Simulation summary

Calculations on Fe<sub>5</sub>B in P-6m2, #187 with PBEsol+DMFT at 600 K with a fixed double counting, paramagnetic yield a paramagnet's gap by DMFT of 0.0 eV, a mass enhancement by DMFT of 2.82, an electronic heat capacity coefficient γ by DMFT, per formula unit of 67.9 mJ/(mol K²), a largest instantaneous local moment along one axis by DMFT of 2.38 μB and a paramagnet's largest lasting local moment along one axis by DMFT of 1.63 μB.
With PBEsol+DMFT at 600 K with a fixed double counting, paramagnetic, we obtain for Fe<sub>4</sub>MnHf in F-43m, #216 a paramagnet's gap by DMFT of 0.0 eV, a largest instantaneous local moment along one axis by DMFT of 3.73 μB and a lasting local moment by DMFT of 3.57 μB.
With r2SCAN+DMFT at 600 K with a fixed double counting, paramagnetic, we obtain for RhTi<sub>5</sub>Sb<sub>2</sub> in I4/mcm, #140 a paramagnet's gap by DMFT of 0.0 eV, a mass enhancement by DMFT of 1.24, an instantaneous local moment by DMFT of 1.654 μB and a lasting local moment by DMFT of 0.24 μB.
Calculations on VZrO<sub>4</sub> in P2/c, #13 (j: 1.2, double counting: following, bands: pbesol, kelvin: 600) with PBEsol+DMFT at 600 K with J = 1.2 eV, paramagnetic yield a paramagnet's gap by DMFT of 0.0 eV, a paramagnet's largest lasting local moment along one axis by DMFT of 1.09 μB and a largest instantaneous local moment along one axis by DMFT of 1.66 μB.
Calculations on τ1-Al<sub>3</sub>Fe<sub>3</sub>Si<sub>2</sub> with PBEsol+DMFT at 600 K with a fixed double counting, paramagnetic yield a paramagnet's gap by DMFT of 0.0 eV, a mass enhancement by DMFT of 1.83, an electronic heat capacity coefficient γ by DMFT, per formula unit of 29.7 mJ/(mol K²), a largest instantaneous local moment along one axis by DMFT of 1.78 μB and a paramagnet's largest lasting local moment along one axis by DMFT of 0.72 μB.
Calculations on SnInFe in Fddd, #70 with r2SCAN+DMFT at 600 K with a fixed double counting, paramagnetic yield a paramagnet's gap by DMFT of 0.0 eV, a largest instantaneous local moment along one axis by DMFT of 2.17 μB and a paramagnet's largest lasting local moment along one axis by DMFT of 1.49 μB.
With r2SCAN+DMFT at 600 K with a fixed double counting, paramagnetic, we obtain for Al<sub>8</sub>Co<sub>2</sub>Fe<sub>2</sub>Hf in C2/m, #12 (double counting: fixed, bands: r2scan, kelvin: 600) a paramagnet's gap by DMFT of 0.0 eV, a paramagnet's largest lasting local moment along one axis by DMFT of 0.86 μB and a largest instantaneous local moment along one axis by DMFT of 1.82 μB.
Calculations on Al<sub>2</sub>Co<sub>3</sub>Fe in P4/mmm, #123 with r2SCAN+DMFT at 600 K with a fixed double counting, paramagnetic yield a paramagnet's gap by DMFT of 0.0 eV, a largest instantaneous local moment along one axis by DMFT of 2.75 μB and a paramagnet's largest lasting local moment along one axis by DMFT of 2.51 μB.
Calculations on AlFe<sub>5</sub>Mn<sub>2</sub> in P4/mmm, #123 (double counting: fixed, bands: pbesol, kelvin: 600) with PBEsol+DMFT at 600 K with a fixed double counting, paramagnetic yield a paramagnet's gap by DMFT of 0.0 eV, a lasting local moment by DMFT of 2.77 μB and a largest instantaneous local moment along one axis by DMFT of 3.12 μB.
With PBEsol+DMFT at 600 K with a fixed double counting, paramagnetic, we obtain for MnYC<sub>2</sub> in Pnma, #62 (double counting: fixed, bands: pbesol, kelvin: 600) a paramagnet's gap by DMFT of 0.0 eV, a mass enhancement by DMFT of 1.72, an electronic heat capacity coefficient γ by DMFT, per formula unit of 9.6 mJ/(mol K²), a paramagnet's largest lasting local moment along one axis by DMFT of 0.71 μB and a largest instantaneous local moment along one axis by DMFT of 2.06 μB.
Calculations on In<sub>3</sub>MnTi<sub>4</sub> in P4/mmm, #123 (double counting: fixed, bands: r2scan, kelvin: 600) with r2SCAN+DMFT at 600 K with a fixed double counting, paramagnetic yield a paramagnet's gap by DMFT of 0.0 eV, a paramagnet's largest lasting local moment along one axis by DMFT of 1.64 μB and a largest instantaneous local moment along one axis by DMFT of 2.46 μB.
Calculations on Al<sub>16</sub>Rh<sub>7</sub>Sc<sub>6</sub> in Fm-3m, #225 with PBEsol+DMFT at 600 K with a fixed double counting, paramagnetic yield a paramagnet's gap by DMFT of 0.0 eV, a mass enhancement by DMFT of 1.02, an electronic heat capacity coefficient γ by DMFT, per formula unit of 33.5 mJ/(mol K²), a largest instantaneous local moment along one axis by DMFT of 1.14 μB and a paramagnet's largest lasting local moment along one axis by DMFT of 0.00 μB.
Calculations on L12 Ni<sub>3</sub>Fe in Pm-3m, #221 (double counting: fixed, bands: r2scan, kelvin: 600) with r2SCAN+DMFT at 600 K with a fixed double counting, paramagnetic yield a paramagnet's gap by DMFT of 0.0 eV, a paramagnet's largest lasting local moment along one axis by DMFT of 2.51 μB and a largest instantaneous local moment along one axis by DMFT of 2.75 μB.
Calculations on Au<sub>2</sub>Ti in I4/mmm, #139 with PBEsol+DMFT at 600 K with a fixed double counting, paramagnetic yield a paramagnet's gap by DMFT of 0.0 eV, a mass enhancement by DMFT of 1.49, an electronic heat capacity coefficient γ by DMFT, per formula unit of 6.9 mJ/(mol K²), a largest instantaneous local moment along one axis by DMFT of 1.69 μB and a paramagnet's largest lasting local moment along one axis by DMFT of 0.42 μB.
With r2SCAN+DMFT at 600 K with a fixed double counting, paramagnetic, we obtain for Ti<sub>4</sub>Co<sub>2</sub>N<sub>3</sub> in P4/mmm, #123 (double counting: fixed, bands: r2scan, kelvin: 600) a paramagnet's gap by DMFT of 0.0 eV, a mass enhancement by DMFT of 1.30, an electronic heat capacity coefficient γ by DMFT, per formula unit of 12.7 mJ/(mol K²), a paramagnet's largest lasting local moment along one axis by DMFT of 0.20 μB and a largest instantaneous local moment along one axis by DMFT of 1.57 μB.
With PBEsol+DMFT at 600 K with a fixed double counting, paramagnetic, we obtain for InNiPd<sub>2</sub> in Fm-3m, #225 (double counting: fixed, kelvin: 600) a paramagnet's gap by DMFT of 0.0 eV, a mass enhancement by DMFT of 2.00, an electronic heat capacity coefficient γ by DMFT, per formula unit of 9.2 mJ/(mol K²), a paramagnet's largest lasting local moment along one axis by DMFT of 0.40 μB and a largest instantaneous local moment along one axis by DMFT of 1.03 μB.
Calculations on Al<sub>3</sub>Mn in I4/mmm, #139 with PBEsol+DMFT at 600 K with a fixed double counting, paramagnetic yield a paramagnet's gap by DMFT of 0.0 eV, a largest instantaneous local moment along one axis by DMFT of 2.50 μB and a paramagnet's largest lasting local moment along one axis by DMFT of 1.84 μB. In the lab, Al3Mn (phase not stated) shows a band gap of 0 eV (metallic, no gap).
With r2SCAN+DMFT at 600 K with a fixed double counting, paramagnetic, we obtain for ZnNiBa<sub>2</sub> in P6<sub>3</sub>/mmc, #194 (double counting: fixed, bands: r2scan, kelvin: 600) a paramagnet's gap by DMFT of 0.0 eV, a mass enhancement by DMFT of 1.04, an electronic heat capacity coefficient γ by DMFT, per formula unit of 5.6 mJ/(mol K²), a paramagnet's largest lasting local moment along one axis by DMFT of 0.03 μB and a largest instantaneous local moment along one axis by DMFT of 0.81 μB.
Calculations on L10 CuNi with r2SCAN+DMFT at 600 K with a fixed double counting, paramagnetic yield a paramagnet's gap by DMFT of 0.0 eV, a largest instantaneous local moment along one axis by DMFT of 0.95 μB and a paramagnet's largest lasting local moment along one axis by DMFT of 0.19 μB.
With PBEsol+DMFT at 600 K with U = 4.4 eV, paramagnetic, we obtain for Ruddlesden-Popper Ru<sub>2</sub>Ca<sub>3</sub>O<sub>7</sub> (u: 4.4, double counting: following, bands: pbesol, kelvin: 600) a paramagnet's gap by DMFT of 0.0 eV, a mass enhancement by DMFT of 3.17, an electronic heat capacity coefficient γ by DMFT, per formula unit of 104.5 mJ/(mol K²), a paramagnet's largest lasting local moment along one axis by DMFT of 1.41 μB and a largest instantaneous local moment along one axis by DMFT of 1.94 μB.
Calculations on InFe<sub>2</sub>Th<sub>2</sub> in Cmmm, #65 (double counting: fixed, bands: r2scan, kelvin: 600) with r2SCAN+DMFT at 600 K with a fixed double counting, paramagnetic yield a paramagnet's gap by DMFT of 0.0 eV, a paramagnet's largest lasting local moment along one axis by DMFT of 0.79 μB and a largest instantaneous local moment along one axis by DMFT of 1.90 μB.
With PBEsol+DMFT at 600 K with a fixed double counting, paramagnetic, we obtain for B2 CoHf in Pm-3m, #221 a paramagnet's gap by DMFT of 0.0 eV, a mass enhancement by DMFT of 1.73, an electronic heat capacity coefficient γ by DMFT, per formula unit of 8.7 mJ/(mol K²), a largest instantaneous local moment along one axis by DMFT of 1.49 μB and a paramagnet's largest lasting local moment along one axis by DMFT of 0.49 μB.
With r2SCAN+DMFT at 600 K with U = 6.5 eV and a fixed double counting, paramagnetic, we obtain for Sc8Fe3Ru4 in Pm-3m (u: 6.5, double counting: fixed, bands: r2scan, kelvin: 600) a paramagnet's gap by DMFT of 0.0 eV, a mass enhancement by DMFT of 1.35, an electronic heat capacity coefficient γ by DMFT, per formula unit of 48.4 mJ/(mol K²), a paramagnet's largest lasting local moment along one axis by DMFT of 0.54 μB and a largest instantaneous local moment along one axis by DMFT of 1.68 μB.
Calculations on V<sub>2</sub>CP MAX phase with r2SCAN+DMFT at 600 K with a fixed double counting, paramagnetic yield a paramagnet's gap by DMFT of 0.0 eV, a mass enhancement by DMFT of 1.18, an electronic heat capacity coefficient γ by DMFT, per formula unit of 4.6 mJ/(mol K²), a largest instantaneous local moment along one axis by DMFT of 1.74 μB and a paramagnet's largest lasting local moment along one axis by DMFT of 0.09 μB.
Calculations on MnNi3Ge2 in P63/mmc with PBEsol+DMFT at 600 K with a fixed double counting, paramagnetic yield a paramagnet's gap by DMFT of 0.0 eV, a largest instantaneous local moment along one axis by DMFT of 3.60 μB and a paramagnet's largest lasting local moment along one axis by DMFT of 3.42 μB.
With r2SCAN+DMFT at 600 K with a fixed double counting, paramagnetic, we obtain for Y6Co13Cu5 in P-3m1 a paramagnet's gap by DMFT of 0.0 eV, a largest instantaneous local moment along one axis by DMFT of 1.48 μB and a paramagnet's largest lasting local moment along one axis by DMFT of 0.56 μB.
Calculations on MnVTiC in I4mm, #107 (double counting: fixed, bands: r2scan, kelvin: 600) with r2SCAN+DMFT at 600 K with a fixed double counting, paramagnetic yield a paramagnet's gap by DMFT of 0.0 eV, a mass enhancement by DMFT of 1.20, an electronic heat capacity coefficient γ by DMFT, per formula unit of 2.1 mJ/(mol K²), a paramagnet's largest lasting local moment along one axis by DMFT of 0.08 μB and a largest instantaneous local moment along one axis by DMFT of 1.83 μB.
Calculations on Li2AgSiO4 in C2/c (double counting: following, kelvin: 600) with r2SCAN+DMFT at 600 K, paramagnetic yield a paramagnet's gap by DMFT of 1.4 eV, a paramagnet's largest lasting local moment along one axis by DMFT of 0.66 μB and a largest instantaneous local moment along one axis by DMFT of 0.83 μB.
With r2SCAN+DMFT at 600 K with a fixed double counting, paramagnetic, we obtain for MnLuC<sub>2</sub> in P6<sub>3</sub>/mmc, #194 (double counting: fixed, bands: r2scan, kelvin: 600) a paramagnet's gap by DMFT of 0.0 eV, a paramagnet's largest lasting local moment along one axis by DMFT of 1.10 μB and a largest instantaneous local moment along one axis by DMFT of 2.19 μB.
Calculations on orthorhombic NiTiSi in Pnma, #62 (double counting: fixed, bands: r2scan, kelvin: 600) with r2SCAN+DMFT at 600 K with a fixed double counting, paramagnetic yield a paramagnet's gap by DMFT of 0.0 eV, a paramagnet's largest lasting local moment along one axis by DMFT of 0.08 μB and a largest instantaneous local moment along one axis by DMFT of 1.60 μB.
Calculations on In<sub>5</sub>Mn<sub>7</sub>Ta<sub>8</sub> in Pmmm, #47 (double counting: fixed, bands: pbesol, kelvin: 600) with PBEsol+DMFT at 600 K with a fixed double counting, paramagnetic yield a paramagnet's gap by DMFT of 0.0 eV, a mass enhancement by DMFT of 1.11, an electronic heat capacity coefficient γ by DMFT, per formula unit of 21.9 mJ/(mol K²), a lasting local moment by DMFT of 0.12 μB and a largest instantaneous local moment along one axis by DMFT of 1.76 μB.
Calculations on Fe2GaSi in P4/mmm with r2SCAN+DMFT at 600 K with a fixed double counting, paramagnetic yield a paramagnet's gap by DMFT of 0.0 eV, a mass enhancement by DMFT of 1.40, an electronic heat capacity coefficient γ by DMFT, per formula unit of 9.2 mJ/(mol K²), a largest instantaneous local moment along one axis by DMFT of 1.60 μB and a paramagnet's largest lasting local moment along one axis by DMFT of 0.20 μB.